Within r2SCAN+rVV10, GdBiS₃ in R3c is found to have a density-of-states mass of the electrons of 3.46 mₑ, a density-of-states mass of the holes of 0.51 mₑ, an electrons' least distance to the next band, among the states near their edge of 0.00 eV, an electron mass in the lightest direction of 0.64 mₑ, an electron mass in the heaviest direction of 1.15 mₑ and a distance from the electrons' edge to the other spin's of 0.00 eV.

LiGaO₂ (lithium gallate) in I4₁/amd was studied in r2SCAN, where its density-of-states mass of the electrons equals 0.36 mₑ, its density-of-states mass of the holes equals 5.71 mₑ, its electrons' least distance to the next band, among the states near their edge equals 2.45 eV, its electron mass in the lightest direction equals 0.36 mₑ, its electron mass in the heaviest direction equals 0.40 mₑ and its distance from the electrons' edge to the other spin's equals 0.00 eV.